DFT results

compound  space group  theory  result
Ge2Rh2Sr  I4/mmm  optPBE-vdW  volume of the conventional unit cell 196.1 Å³; number of atoms in the cell 10; volume per atom 19.61 Å³
GaNi2Pt  I-4m2  r2SCAN  volume of the conventional unit cell (Z = 2) 99.88 Å³; volume per atom 12.49 Å³
In2TeY  P4/mmm  r2SCAN+rVV10  volume of the conventional unit cell 338.8 Å³; number of formula units Z 3; volume per atom 28.23 Å³
Cu2ZnBr4  P-42m  PET-OMat-S (machine-learned potential)  volume of the conventional unit cell (7 atoms) 183.2 Å³
AlInP2  P-3m1  PBE+D3(BJ)  volume of the conventional unit cell 171.9 Å³; number of formula units Z 2; volume per atom 21.49 Å³
PtAuTe4  P2/m  r2SCAN+rVV10  volume of the conventional unit cell (Z = 1) 154.6 Å³
Sc3Co2Ga9  Immm  r2SCAN  volume of the conventional unit cell 440.7 Å³; number of formula units Z 2
CuHO6V2  R3  vdW-DF-C09  volume of the conventional unit cell (hexagonal axes) 274.0 Å³; number of formula units Z 3; volume per atom 9.133 Å³
ZnBeTe2  I-42d  HSE06  volume of the conventional unit cell 406.9 Å³; number of formula units Z 4
ClO3ScSr2  P4/nmm  SevenNet-l3i5+D3(BJ) (machine-learned potential)  volume of the conventional unit cell (14 atoms) 234.7 Å³; volume per atom 16.76 Å³
Cu2Si  P4/nmm  r2SCAN+SOC  volume of the conventional unit cell (Z = 2) 75.94 Å³
WReTe4  P-6m2  rev-vdW-DF2  volume of the conventional unit cell (Z = 1) 154.2 Å³; volume per atom 25.71 Å³